DFT results

* NiAs-type PbPt: r2SCAN imaginary part of the dielectric constant due to interband transitions at 3 eV 10, imaginary part of the dielectric constant due to interband transitions at 5 eV 6.8